First-principles data

1. AsK3O4 (Pnma), temperature: 300: Boltzmann equation in r2SCAN average phonon broadening relative to mode frequency at 300 K from the BTE with the r2SCAN functional 11.9 %